| crystal | space group | case | functional | DOS within ~0.2 eV of E_F [states/eV per atom] |
|---|---|---|---|---|
| MgHf2Ni4Al(10-10) | No. 164 | 3.6 Å film | DFT-r2SCAN | 0.695 |